First-principles data

When O24 Te7 U1 (R-3) is calculated with r²SCAN, the volumetric mass density is 6.55 g/cm3, the E<sub>compound</sub> − E<sub>competing</sub> phases is 25 meV/atom and the energy of cohesion is 4.00 eV atom⁻¹.